First-principles data

Ba1 Cu2 O4 [Fmmm] by r2SCAN → formation energy -1.44 eV/atom
B2 MgAg [Pm-3m], +1.6% biaxial strain in the (110) plane by PBEsol → density 6.069 g/cm³, mean distance to the nearest neighbour 2.839 Å, shortest distance from Mg to its first shell of neighbours 2.839 Å, longest distance from Mg to its first shell of neighbours 2.890 Å, strain normal to the (110) plane -1.087 % [observed: unstrained MgAg (beta', Pm-3m): density 6.013 g/cm³ (single crystal, 350 K)]
N1 Zr1 [P6_3/mmc] by r2SCAN (remark: without LO-TO splitting) → highest zone-center phonon 624 cm-1
B4 N4 P4 Se3 [C2/m] by r2SCAN with independent particles and HSE06's gap, at 589 nm → birefringence at 589 nm, if that lies below the direct gap 0.098, refractive index at 589 nm, if that lies below the direct gap 2.19
VO2 [Pca21], double counting: following, kelvin: 600 by PBEsol+DMFT at 600 K → magnetic ions' share of the states at the poorer edge of the gap by DMFT, taken as 0 if there is no gap or a wide band sets it 0.0 %
CdCl2 [R-3m] by PBEsol+D3(BJ) → formation energy -1.18 eV/atom [observed: formation enthalpy -391.5 kJ/mol, or -1.353 eV/atom (298 K)]
Fe1 O3 Sb1 [Pcca] by r2SCAN → density 5.42 g/cm³, energy above competing phases 43 meV/atom, cohesive energy 4.65 eV/atom
Ba1 Bi2 Na4 [R-3m], element: Ba by PBEsol, harmonic → frequency of the lowest optical phonon at the zone's centre by PBEsol (negative if imaginary) 44 cm⁻¹, highest phonon at Γ without the LO shift by PBEsol 185 cm⁻¹, lowest phonon among the waves that double the cell (negative if imaginary) by PBEsol -2 cm⁻¹, top of the phonon spectrum by PBEsol 195 cm⁻¹
Hg1 Sn1 Sr1 [P3m1] by r2SCAN → formation energy -0.62 eV/atom
AgPO3 [P4122] by PBE → density 2.41 g/cm³, energy above competing phases 18 meV/atom, cohesive energy 4.59 eV/atom
Pt3In/Ir/Re(0001) at +2% strain, 250 °C by RPBE → lowest exchange energy with the second layer 1.12 eV, CO adsorption energy -1.23 eV
Al1 B1 N1 Ni1 [P4/nmm] by PBEsol → lowest optical phonon at the zone centre (negative if imaginary) -305.2 cm⁻¹
Tb2Ir3Cu [R-3m] by r2SCAN → formation energy -0.75 eV/atom
C [Fd-3m] by PBEsol → electron effective mass 0.40 m_e [observed: electron mass 0.386 m_e (diamond, single crystal, conductivity, time-resolved cyclotron resonance)]
rutile-type MnF2, start: HSE06 by spin-polarised G0W0 from HSE06 (with PBE+U's spin-orbit coupling added) → band gap by G0W0 from HSE06 with spin-orbit coupling 7.22 eV, splitting of the conduction edge between the spins by G0W0 from HSE06 with spin-orbit coupling 0.00 eV, margin from the conduction edge up to the lowest empty d level by G0W0 from HSE06 with spin-orbit coupling 2.71 eV
Al3 Cu1 Pt1 Rh1 [P4mm] by PET-OMat-S (machine-learned potential) (remark: without LO-TO splitting) → highest zone-center phonon 334 cm-1